- O4SSn [Pnma]: r2SCAN+rVV10 with independent particles and HSE06's gap, at long wavelengths Δn(ω→0) in the IPA 0.033, long-wavelength refractive index (IPA) 1.86
- Ag2F4OTi [Pnma]: r2SCAN+rVV10 with independent particles and HSE06's gap, at long wavelengths Δn(ω→0) in the IPA 0.095, long-wavelength refractive index (IPA) 1.88